Computed values

According to r2SCAN with HSE06 band edges, a Mo vacancy in La6MoO12 in R-3 (Δμ at the growth limit of lowest defect ΔH_f) has an energy of formation for net charge +4 with the electron chemical potential at the VBM of 2.92 eV, an energy of formation for net charge +3 with the electron chemical potential at the VBM of 3.43 eV, an energy of formation for net charge +2 with the electron chemical potential at the VBM of 4.41 eV, an energy of formation for net charge +1 with the electron chemical potential at the VBM of 5.56 eV, an energy of formation for net charge 0 with the electron chemical potential at the VBM of 7.04 eV and an energy of formation for net charge -1 with the electron chemical potential at the VBM of 8.85 eV.
According to HISS, a Br dopant on a Cl site in In4ClI3 in Cmmm (substitution level 1/4) has a calculated largest gap near E_F of 1.671 eV and a calculated energy gap between occupied and unoccupied states of 1.671 eV.
At the r2SCAN+rVV10 level, KLi2SbCl6 in R-3 shows an energy above the hull (EAH) of 41 meV/atom, a cohesive energy E_c of 3.21 eV/atom, a crystallographic density D_x of 2.37 g/cm³ and an energy of formation including the spin-orbit interaction of -1.719 eV/atom.
At the DFT-PBEsol level, Ni2Pd7 in Fmmm shows a shear sound speed (polycrystalline) of 2.447 km s⁻¹ and an elastic Debye temperature θ_D of 341.8 K.
According to DFT-HSE06, P2Se2O9 in Cc has a calculated VBM–CBM gap of 4.40 eV.
According to DFT-r2SCAN, BaCa2MgSi2O8 in P-3 has a shear elastic modulus of 66 GPa and a tensile modulus of 166 GPa.
According to DFT-r2SCAN, Sc2Ni2Cu in Immm has a bare Drude plasma energy of 3.60 eV, a smallest principal Drude plasma energy ħω_p of 2.69 eV, an energy of the lowest plasmon mode of 13.21 eV, a solar absorptivity of the opaque material of 40 %, a T_vis of a 10 nm film of 23 % and a bandwidth of hyperbolic dispersion of 0.00 eV.
At the DFT-r2SCAN level, the (010) MAB phase Mn2AlB2 surface (Mn-terminated, with B beneath and, on the other side, Al-terminated, with Mn beneath) shows a γ_avg of 1.92 J/m² and a half the trace of the mean surface stress tensor (tensile positive) of 1.2 N/m.
According to derived from AMSET without the carriers' screening of phonons (r2SCAN's bands fitted to HSE06's, with spin-orbit coupling), and from the phonons' Boltzmann equation (r2SCAN+rVV10), Cd3Se2S in Cc has a dimensionless figure of merit at 600 K, optimized over hole concentration, with the phonon thermal conductivity scaled from 300 K of 0.24.
At the r2SCAN+rVV10 level, WSe2 in P6_3mc shows a percent change in lattice parameter a per 1% change in volume of 0.10 and a Δc/c_0 in percent at a ΔV/V_0 of 1% of 0.80.
According to DFT-r2SCAN, Sc4Ni2Zn5 in P2/m has a scandium 3d occupation number per atom of 2.1, an E_F-referenced center of mass of the occupied Sc 3d partial DOS of -1.81 eV, a nickel 3d occupation number per atom of 8.9, an E_F-referenced center of mass of the occupied Ni 3d partial DOS of -2.18 eV, a zinc 3d occupation number per atom of 10 and an E_F-referenced center of mass of the occupied Zn 3d partial DOS of -7.32 eV.
At the DFT (LDA) level, Al4InP2Sb3 in Imm2 shows an orientationally averaged effective hole mass (harmonic average) of 0.182 m0.
At the DFT-r2SCAN level, Pd2PtCu5 in I4/mmm shows a nearest-neighbour Cu–Cu distance of 2.56 Å, a Pd–Cu nearest-neighbor distance of 2.56 Å and a Pt–Cu nearest-neighbor distance of 2.56 Å.
According to AM05, HfTiAg10 in I4/mmm (uniaxial [001] strain of +0.5%) has a calculated VBM–CBM gap of 0.00 eV.
At the r2SCAN+U, with HSE06's ε∞ level, orthorhombic CrVO4 in Cmcm shows a highest zone-centre vibrational frequency including the LO shift of 1017 cm⁻¹ and a birefringence Δn at zero frequency of 0.294.
According to rMS-RPBEl, Mg6Au2Pd in P-3m1 has a calculated VBM–CBM gap of 0.00 eV.
At the DFT-r2SCAN level, Rb4KBaMg8Ga8(NO)F48·2H2O in P1 shows a cell volume per atom of 13.8 Å³/atom.
At the PBEsol+DMFT level, MnRh2Ni6 in C2/m shows a maximum long-time d-shell magnetic moment in the paramagnetic phase of 3.111 Bohr magnetons and an instantaneous d-shell moment (maximum over sites) of 3.398 Bohr magnetons.
At the DFT-r2SCAN level, the (311) cubic Laves phase CeNi2 surface (non-spin-polarized) shows a surface energy per unit area of 1.44 J/m².
At the DFT-r2SCAN level, Ca2HfTaN4 in P2/m shows an abs(C_Q) for Ta of 517 MHz and a highest pure quadrupole resonance frequency of tantalum of 110 MHz.
According to r2SCAN+U, Cu2SnV3(PO4)6 in P1 has an onset of opposite-spin states below the top of the valence band of 0.93 eV and an absolute difference between majority- and minority-spin CBM energies of 1.40 eV.
At the Boltzmann equation in r2SCAN+U level, KCrV2O7 in P2/c shows a coherence fraction κ_C/κ_L at room temperature (r2SCAN+U, BTE) of 10.15 % and a mean phonon Γ/ω (r2SCAN+U, 300 K) of 1.8 %.
According to HSE06+SOC, n-type carriers in Sc11Nb3O24 in P1 (remark: The electrons are so heavy that they may hop rather than move in bands, which the calculation assumes) has a thermopower S with 1e+18 carriers/cm³ at 600 K of -758 uV/K, a thermopower S with 1e+19 carriers/cm³ at 600 K of -560 uV/K, a thermopower S with 1e+20 carriers/cm³ at 600 K of -361 uV/K and a thermopower S with 1e+21 carriers/cm³ at 600 K of -160 uV/K.
At the DFT-r2SCAN level, Sc2CoNiAl in Imm2 shows an electron-phonon coupling parameter λ_ep of 0.41, a share of the total EPC constant due to the three lowest-frequency phonon branches of 27 %, a critical temperature for superconductivity of 0.42 K, a T_c (anisotropic) of 0.54 K, a McMillan T_c of 0.48 K and an Allen–Dynes T_c of 0.48 K.